compound, space group, system, theory, remark, result
AgSe (silver selenide), "C2/c, monoclinic", -, HSE06, -, calculated band gap 0.00 eV
Nb-V-Ni compound NbVNi₄, "C2/m, monoclinic", -, r2SCAN, -, N_4d(EF) of Nb in states/(eV·Nb atom) 0.60; N_3d(EF) of V in states/(eV·V atom) 0.95; N_3d(EF) of Ni in states/(eV·Ni atom) 0.50
Sc-Zr-Ru-Rh compound ScZrRuRh, "P4mm, tetragonal", -, r2SCAN, "metallic, and in good metals electrons carry most of the heat", electronic thermal conductivity from the Wiedemann–Franz law at 300 K 62 W/m-K; B/G 2.35; longitudinal wave velocity 5.60 km s⁻¹; shear wave velocity 2.92 km s⁻¹; Debye velocity 3.26 km s⁻¹; Debye temperature θD 378 K; lower limit of lattice thermal conductivity 0.96 W/m-K
Ca-Zn-Ga compound Ca₂ZnGa₃, "Cm, monoclinic", -, r2SCAN, -, enthalpy of formation -0.55 eV/atom
Hf3ZrS3Se5, Cm, -, r²SCAN+D3(BJ), -, average volume per atom 24.1 Å³ per atom
BaCl₂·2H₂O, "P2₁/c, monoclinic", -, r2SCAN, -, bulk modulus K 32 GPa
Ba-Rh-Cu compound Ba₂RhCu, "P6₃/mmc, hexagonal", -, r²SCAN+rVV10, -, energy per unit area required to peel a layer from the bulk 37.2 meV/Å^2; exfoliation energy 154 meV atom⁻¹; N(EF) of the monolayer 0.64 per eV per atom; single-layer work function Φ 2.83 eV; single-layer total magnetization 0.66 μB per formula unit
Sc3Nb3Ru10B4, Amm2, -, r2SCAN, -, per-atom electron population of the occupied Sc(3d) states 1.7; occupied Sc 3d band center relative to the Fermi level -2.04 eV; per-atom electron population of the occupied Nb(4d) states 4.0; occupied Nb 4d band center relative to the Fermi level -2.84 eV; per-atom electron population of the occupied Ru(4d) states 7.3; occupied Ru 4d band center relative to the Fermi level -2.58 eV
AuSnGeTe₃, "P2₁/m, monoclinic", -, r²SCAN+rVV10, -, per-atom electron population of the occupied Au(5d) states 9.6; occupied Au 5d band center relative to the Fermi level -4.63 eV; per-atom electron population of the occupied Sn(5s) states 1.8; occupied Sn 5s band center relative to the Fermi level -6.35 eV; per-atom electron population of the occupied Sn(5p) states 2.1; per-atom electron population of the occupied Ge(4s) states 1.8
In5Al2As5P2, R3m, -, PET-MAD-S 1.6 (machine-learned potential), -, enthalpy of formation -0.42 eV/atom
CoF₂(100) grown on BeSe(110), -, -, r²SCAN+rVV10 with HSE06 band edges, -, VBO (CoF₂ relative to BeSe) -2.57 eV; CBO (CoF₂ relative to BeSe) -0.94 eV
Ca2Pd3Sb4, I4/mmm, -, r2SCAN, -, Pd–Sb nearest-neighbor distance 2.60 Å; Ca–Pd nearest-neighbor distance 3.24 Å; Ca–Sb nearest-neighbor distance 3.27 Å
MoSeS, "P-3m1, trigonal", "nitrogen-on-sulfur substitution (N_S), at the chemical potential limit most favorable to the defect", r²SCAN+rVV10 with HSE06 band edges, -, formation energy for EF in the middle of the band gap 1.30 eV
Cu-Co compound Cu₇Co, "Fm-3m, cubic", -, HISS, not the ground state, electronic density of states near the Fermi level (within about 0.2 eV) 0.227 states/eV per atom; spin polarisation of the electronic states near the Fermi level 2.01 %; maximum site-projected spin moment 2.014 Bohr magnetons
Sr-Ir-In compound SrIrIn₂, "Cmcm, orthorhombic", "In 3d core level, reference: indium, in space group 139", r2SCAN, -, core-level binding energy referenced to the Fermi level 443.44 eV; core-level shift (CLS) -0.46 eV; initial-state core-level shift -0.45 eV; final-state relaxation component of ΔBE -0.01 eV
Ho-Rh compound HoRh₂, "Fd-3m, cubic", -, r2SCAN, -, CIELAB lightness L* 83; a* coordinate in CIELAB color space 4; b* value 2; C* 5